{"compound": "monoclinic Ti₂NbO₅", "space_group": "Pc", "method": "r²SCAN+U", "maximum on-site magnetic moment [μ_B]": 0.65, "net magnetization [T]": 0.00, "ferromagnetic stabilization energy relative to the lowest competing magnetic order [meV per magnetic atom]": -5}
{"compound": "spinel ZnAl₂Se₄", "system": "(110) surface, outermost layer a half layer of Se, subsurface a half layer of Al, a half layer of Se and ZnAlSe₂", "method": "r2SCAN", "calculated electronic band gap of the surface [eV]": 1.54}
{"compound": "YAG (Y3Al5O12)", "space_group": "Ia-3d", "method": "Boltzmann equation in r²SCAN", "relative coherence contribution to the lattice thermal conductivity at room temperature (BTE, r2SCAN) [%]": 11.46, "ratio of largest to smallest principal lattice thermal conductivity at room temperature from the phonon Boltzmann equation at the r²SCAN level": 1.00, "smallest eigenvalue of the κL tensor at room temperature (r2SCAN-BTE) [W/(m K)]": 9.56, "mean relative phonon linewidth at room temperature (r2SCAN) [%]": 1.2, "κl,avg at room temperature (r²SCAN) [W/(m K)]": 9.56, "experiment": "thermal conductivity = 10 W/(m K) (YAG)"}
{"compound": "tetragonal MgNi₂O₄", "space_group": "I4₁/amd", "system": "(001) surface", "method": "r2SCAN", "r2SCAN energy change on adsorption of H₂ without dissociation [eV]": -0.07}
{"compound": "tetragonal Ca₂MgAg₃Al₄", "space_group": "P4̄m2", "method": "r2SCAN", "density of states at the Fermi energy [per eV per atom]": 0.48}
{"compound": "rhombohedral TlFe₃(SO₄)₂(OH)₆", "space_group": "R3̄m", "method": "r²SCAN+U", "conduction-band density-of-states effective mass [m_0]": 9.2, "effective density of states in the conduction band at room temperature [cm^-3]": 7e+20, "energy distance to the next-lowest conduction band with the same spin orientation [eV]": 0.00, "separation between the spin-up and spin-down conduction band minima [eV]": 0.19, "mh* [m_0]": 1.5, "valence-band density-of-states effective mass [m_0]": 1.0}
{"compound": "C2/m Ga2O3(100) on P21/c Ca3WO6(001)", "method": "r²SCAN+rVV10", "work of separation [J/m2]": 1.44, "shortest film–substrate distance [angstrom]": 1.89, "interface dipole barrier [eV]": 1.70}
{"compound": "tetragonal YAlGe", "space_group": "I4/mmm", "method": "r2SCAN", "yttrium electric field gradient (Vzz) [×10²¹ V/m²]": 1.31, "asymmetry parameter η of the Y EFG tensor": 0.00, "aluminum electric field gradient (Vzz) [×10²¹ V/m²]": 1.62, "asymmetry parameter η of the Al EFG tensor": 0.71, "magnitude of CQ(Al) [MHz]": 5.76, "highest nuclear quadrupole resonance frequency of aluminum [MHz]": 1.60}
{"compound": "Bi11Sb", "space_group": "Cm", "method": "r²SCAN+rVV10", "bulk modulus B0 [GPa]": 35}
{"compound": "tetragonal Mg₂AgAu₄Zn", "space_group": "P4/mmm", "method": "r2SCAN", "number of 4d electrons per silver atom in filled states": 9.9, "occupied Ag 4d band center relative to the Fermi level [eV]": -4.85, "number of 5d electrons per gold atom in filled states": 9.8, "occupied Au 5d band center relative to the Fermi level [eV]": -4.88, "number of 3d electrons per zinc atom in filled states": 10, "occupied Zn 3d band center relative to the Fermi level [eV]": -7.74}
{"compound": "triclinic C₁₁H₁₁NO₅Zn", "space_group": "P1̄", "method": "r²SCAN+rVV10", "effective hole mass mh parallel to [101] [m_0]": 4.3}
{"compound": "Si", "system": "migration of the In_Si–V_Si pair, q=0, unpaired electrons: 1", "method": "HSE06", "3D migration energy barrier Em [eV]": 2.45}
{"compound": "hexagonal GdZnTl", "space_group": "P6₃/mmc", "system": "(101̄0) surface, outermost layer ZnTl, subsurface 2 Gd", "method": "r2SCAN", "electron work function [eV]": 4.47}
{"compound": "Chevrel-phase UMo₆S₈", "method": "r2SCAN", "molybdenum electric field gradient (Vzz) [×10²¹ V/m²]": 3.41, "asymmetry parameter η of the Mo EFG tensor": 0.89, "magnitude of CQ(Mo) [MHz]": 1.81, "highest nuclear quadrupole resonance frequency of molybdenum [MHz]": 0.488}
{"compound": "HfTi2C3", "space_group": "P-3m1", "method": "r2SCAN", "number of 5d electrons per hafnium atom in filled states": 2.9, "number of 3d electrons per titanium atom in filled states": 2.7, "number of 2p electrons per carbon atom in filled states": 3.3, "occupied C 2p band center relative to the Fermi level [eV]": -2.96}
{"compound": "cubic CoSi₂ (111) grown on hexagonal CdS (112̄0)", "method": "r²SCAN+rVV10", "remark": "this method failed a lab check: work of separation", "work of separation [J/m2]": 1.10}
{"compound": "monoclinic Hf₄Zn₂Al₅", "space_group": "P2/m", "method": "r2SCAN", "bare Drude plasma energy [eV]": 3.00, "minimum Drude plasma frequency over polarization directions [eV]": 2.26, "energy of the lowest plasmon mode [eV]": 16.75, "absorptance averaged over the solar spectrum in the opaque limit [%]": 42, "visible light transmittance of a 10 nm film [%]": 21, "width of the photon-energy range with hyperbolic dispersion [eV]": 0.00}
{"compound": "Ba6Sr2RhPd", "space_group": "Fm-3m", "method": "r2SCAN", "cohesive energy Ec [eV/atom]": 2.74, "ρ_calc [g/cm3]": 3.98}
{"compound": "In4Sb", "space_group": "P-3m1", "method": "HSE06", "remark": "doubtful: differences from other cells or methods may come from unequal k-meshes, smearings or other settings", "electronic density of states near the Fermi level (within about 0.4 eV) [states/eV per atom]": 0.418}
{"compound": "orthorhombic InAlPSb", "space_group": "P222₁", "method": "HSEsol", "calculated energy gap [eV]": 0.84}
{"compound": "Li2LaRuO6", "space_group": "Fm-3m", "method": "MACE-MPA-0 (machine-learned potential)", "E_f [eV/atom]": -1.65}
{"compound": "monoclinic RuAsSe", "space_group": "Pc", "method": "r²SCAN+rVV10", "calculated minimum vertical gap between the valence and conduction bands [eV]": 1.25}
{"compound": "Ta3NbO10", "space_group": "P1", "system": "-1.5% uniaxial strain along [100]", "method": "GW (G0W0 from PBEsol)", "calculated energy gap [eV]": 4.33}
{"compound": "monoclinic CdSb₂S₃Br₂", "space_group": "C2/m", "method": "r²SCAN+rVV10 shifted to the HSE06 gap", "calculated blueshift of the absorption onset from the bandgap [eV]": 0.08, "direct absorption onset at α = 10 μm⁻¹ [eV]": 2.86, "direct optical absorption coefficient α at λ = 589 nm [per μm]": 0.00, "photovoltaic efficiency limit of a 0.5 μm film from direct optical transitions [%]": 16.7}